{"compound": "BaMg3Zn2", "space_group": "P6/mmm", "method": "r²SCAN", "unit cell volume (Z = 3) [Å³]": 450.2, "volume per atom [Å³]": 25.01}
{"compound": "Ti2Pd2GaSb", "space_group": "I-42d", "method": "GGA-PBEsol", "unit cell volume (Z = 4) [Å³]": 436.6}
{"compound": "PtI3", "space_group": "C2/c", "method": "r²SCAN+rVV10", "unit cell volume [Å³]": 1061, "number of atoms in the cell": 32}
{"compound": "calcium peroxide", "space_group": "Cmcm", "method": "HSE", "unit cell volume [Å³]": 170.8, "number of formula units Z": 4, "volume per atom [Å³]": 14.24}
{"compound": "strontium zinc tantalate", "space_group": "P-3m1", "method": "HSE", "unit cell volume [Å³]": 195.0, "number of atoms in the cell": 15, "volume per atom [Å³]": 13.00}
{"compound": "ScHf3N4", "space_group": "Pm-3m", "method": "GGA-PBEsol", "unit cell volume (Z = 1) [Å³]": 90.42}
{"compound": "Rb2NaMgBr5", "space_group": "Cmc21", "method": "r²SCAN+rVV10", "unit cell volume (36 atoms) [Å³]": 1156, "volume per atom [Å³]": 32.10}
{"compound": "BaLuInO4", "space_group": "Pnma", "method": "r²SCAN", "unit cell volume (Z = 4) [Å³]": 406.0}
{"compound": "rhodonite (CaMn4Si5O15)", "method": "r²SCAN+U", "unit cell volume (50 atoms) [Å³]": 590.0}
{"compound": "cubic lanthanum oxyfluoride", "space_group": "F-43m", "method": "r²SCAN", "unit cell volume (Z = 4) [Å³]": 189.5, "volume per atom [Å³]": 15.79}
{"compound": "Ti2Se3S", "space_group": "Cm", "method": "LDA", "unit cell volume [Å³]": 232.9, "number of formula units Z": 2}
{"compound": "C15 LaMg2", "space_group": "Fd-3m", "method": "GGA-PBE", "unit cell volume [Å³]": 678.5, "number of atoms in the cell": 24}
{"compound": "KTlO2", "space_group": "P-3m1", "method": "GGA-PBEsol", "unit cell volume [Å³]": 63.54, "number of formula units Z": 1}
{"compound": "TaNbP4", "space_group": "Cm", "method": "PET-OMat-S (machine-learned potential)", "unit cell volume (12 atoms) [Å³]": 194.5}
{"compound": "Sr2MgReS6", "space_group": "I4/m", "method": "r²SCAN", "unit cell volume (Z = 2) [Å³]": 433.7}
{"compound": "KTaTe2", "space_group": "P63/mmc", "method": "r²SCAN+rVV10", "unit cell volume (8 atoms) [Å³]": 220.2}